First-principles data

r2SCAN+rVV10 gives rhombohedral CPN<sub>3</sub> in R-3m, rhombohedral a calculated lowest direct bandgap of 3.84 eV.
HSE06 gives La3PSe2 in P-3m1 a calculated bandgap of 0.00 eV.
HSE06 predicts that a chemically disordered alloy of Mg<sub>x</sub>Ca<sub>1−x</sub>S (x = 0.246) in Fm-3m, cubic has a calculated band-gap energy (incl. SOC) of 3.54 eV and a calculated E<sub>g</sub> bowing factor of -0.36 eV.
LDA gives trigonal ZrCo<sub>2</sub>P<sub>2</sub> in P-3m1, trigonal (P = 3 GPa) a density of states within about 0.2 eV of the Fermi energy of 0.801 states/eV per atom.
r2SCAN predicts that HfRhIrPt in Pmmm has a formation enthalpy of -0.95 eV/atom.
r2SCAN predicts that tetragonal Ta<sub>4</sub>Ir<sub>5</sub>P<sub>5</sub> in I-4, tetragonal has a conduction-band effective mass of 0.37 m0.
r2SCAN gives rhombohedral NaBaY(BO<sub>3</sub>)<sub>2</sub> in R-3, rhombohedral an energy separation ΔE to the next valence band of 0.02 eV.
r2SCAN with HSE06 band edges predicts that a Tm-on-Ag substitution in tetragonal AgInS2 (at the allowed chemical potentials that minimize its formation energy) (remark: further charges may be stable) has an E<sub>form</sub> at the VBM (q = +2) of -0.24 eV, an E<sub>form</sub> at the VBM (q = +1) of 1.13 eV and an E<sub>form</sub> at the VBM (q = 0) of 2.58 eV.